Simulation summary

Compound & Space group & Functional & Result \\
\hline
AlSiS & R-3m & hybrid DFT (HSE06) & calculated band-gap energy 1.58 eV \\
GaNbO$_{4}$ & Pnc2 & DFT (r2SCAN) & max. EO coefficient r$_{ij}$ 5.25 pm/V; maximum electro-optic figure of merit n³r 55.2 pm/V; maximum n³r/ε with ε along the applied field 2.92 pm/V \\